Q: What does r²SCAN+rVV10 give for Pb3 Sn1 Te4 in P4/mmm, No. 123?
A: The unit cell volume is 268.7 Å³ and the number of formula units Z is 1.

Q: What does r²SCAN give for Ca1 O8 Pa2 Th1 in P4/mmm, No. 123?
A: The conventional cell volume (Z = 1) is 160.4 Å³.

Q: What does EAM (force field) give for platinum in R-3m, No. 166?
A: The volume of the unit cell (hexagonal axes) is 136.6 Å³ and the number of atoms in the cell is 9.

Task: estimate the r²SCAN result for Co1 Cu4 Pt5 in P4/mmm, No. 123.
Answer: unit cell volume 134.6 Å³ and number of formula units Z 1

Q: What does PBE give for SrHgF3 in R3c?
A: The cell volume (hexagonal axes, Z = 6) is 590.2 Å³.

Task: estimate the PBEsol result for Ca1 Mn1 O8 S1 Te1 in P3m1, No. 156.
Answer: volume of the conventional unit cell 171.9 Å³ and number of atoms in the cell 12

Task: estimate the LDA result for Au8In2SnPbSb4 in Cmmm.
Answer: cell volume (Z = 2) 712.0 Å³

Q: What does PET-OMat-S (machine-learned potential) give for Sc3Rh2PdGa3 in P-62m?
A: The conventional cell volume is 154.6 Å³, the number of atoms in the cell is 9 and the volume per atom is 17.17 Å³.

Task: estimate the PBEsol result for defect chalcopyrite zinc gallium selenide.
Answer: unit cell volume 329.3 Å³ and number of formula units Z 2

Q: What does r²SCAN give for Be1 H6 Rb2 Sr1 in P21, No. 4?
A: The volume of the conventional unit cell (Z = 4) is 663.6 Å³.

Q: What does r²SCAN give for In3 Lu2 Rh14 in R-3m, No. 166?
A: The cell volume (hexagonal axes) is 940.5 Å³ and the number of formula units Z is 3.

Task: estimate the r²SCAN result for Li2 O2 Pb1 in Pmn21, No. 31.
Answer: cell volume 279.8 Å³, number of atoms in the cell 20 and volume per atom 13.99 Å³